B$_{2}$C$_{4}$Cr$_{4}$Mn$_{19}$ (space group No. 44); PBE; unit-cell volume 570.7 Å³; number of formula units Z 2
Al$_{2}$CoCu$_{6}$Ru$_{3}$ (space group No. 8); PBEsol; unit-cell volume (Z = 2) 293.6 Å³
ordered ZrSb$_{0.5}$As$_{0.5}$ (space group No. 160); r²SCAN; cell volume (hexagonal axes) 268.8 Å³; number of atoms in the cell 12; volume per atom 22.40 Å³
Co$_{4}$TiW (space group No. 216); SCAN (remark: doubtful); volume of the conventional unit cell (Z = 4) 289.9 Å³; volume per atom 12.08 Å³
NRu$_{2}$Zr (space group No. 129); PBEsol; conventional cell volume 103.4 Å³; number of atoms in the cell 8
Al (space group No. 141); PET-OMAD-S (machine-learned potential); unit-cell volume (4 atoms) 75.05 Å³
La2MgPtO6 (space group P21/c); HSE06; cell volume V (20 atoms) 248.0 Å³
AgAl$_{4}$Pd$_{5}$ (space group No. 123); r²SCAN; volume of the conventional unit cell (Z = 1) 145.7 Å³
AlGe3C3N (space group Pm); HISS; unit cell volume 91.11 Å³; number of formula units Z 1
Nb$_{5}$O$_{4}$S$_{4}$Ta (space group No. 6); PBEsol; cell volume 228.6 Å³; number of formula units Z 1
Na2AlFeO4 (space group P2/m); MACE-MPA-0 (machine-learned potential); unit cell volume 83.81 Å³; number of atoms in the cell 8
Ag$_{2}$BiHg (space group No. 216); revPBE; cell volume V (16 atoms) 382.9 Å³
CuPdTe (space group No. 129); PBEsol; unit cell volume (Z = 2) 102.8 Å³
O$_{6}$Pt$_{3}$Te (space group No. 146); PET-OMat-S (machine-learned potential); volume of the unit cell (hexagonal axes) 408.0 Å³; number of formula units Z 3
D03-ordered AlFe$_{3}$; PBEsol; volume of the unit cell (Z = 4) 183.8 Å³; volume per atom 11.49 Å³
forsterite (Mg$_{2}$O$_{4}$Si) (space group No. 62); r²SCAN; unit cell volume (28 atoms) 289.2 Å³
Ba$_{2}$FeNbO$_{6}$ (space group No. 139); WC; unit cell volume (20 atoms) 265.0 Å³; volume per atom 13.25 Å³
ClFRb (space group No. 139); HSE06; unit cell volume 308.8 Å³; number of atoms in the cell 12; volume per atom 25.73 Å³
cubic Cl$_{3}$KMg; r2SCAN+rVV10; cell volume V (Z = 1) 120.2 Å³
B$_{8}$CoV (space group No. 10); PBE; conventional cell volume 74.80 Å³; number of formula units Z 1
PbPtNpO6 (space group P-31c); r²SCAN; unit-cell volume (Z = 2) 272.5 Å³
BiBr$_{2}$H (space group No. 194); HSE06+D3; conventional cell volume (8 atoms) 193.0 Å³; volume per atom 24.13 Å³
O$_{3}$SiZn (space group No. 161); rigid-ion Morse (force field); volume of the unit cell (hexagonal axes, Z = 6) 265.6 Å³; volume per atom 8.852 Å³
MoN$_{3}$Y (space group No. 63); PET-OMAD-S (machine-learned potential); unit cell volume (Z = 4) 266.0 Å³; volume per atom 13.30 Å³
Mg$_{3}$PSb (space group No. 67); PBE; unit cell volume 505.8 Å³; number of formula units Z 4; volume per atom 25.29 Å³
Ir$_{7}$Mo (space group No. 225); SevenNet-0 (machine-learned potential); unit cell volume (32 atoms) 469.5 Å³
KMgP (space group No. 129); revTPSS; cell volume (6 atoms) 151.3 Å³; volume per atom 25.22 Å³
CuNiTi$_{4}$ (space group No. 123); HSE06; volume of the unit cell (6 atoms) 89.21 Å³
MgNbRh$_{2}$ (space group No. 139); r²SCAN; unit cell volume (8 atoms) 122.3 Å³
BiSbSc$_{2}$Ti$_{2}$ (space group No. 65); MACE-MPA-0 (machine-learned potential); cell volume (Z = 4) 516.9 Å³; volume per atom 21.54 Å³
nepheline (AlNaO$_{4}$Si); r²SCAN; cell volume 703.9 Å³; number of formula units Z 8; volume per atom 12.57 Å³
Al$_{4}$Co$_{2}$NiRu (space group No. 123); r²SCAN (remark: doubtful); cell volume V 96.28 Å³; number of formula units Z 1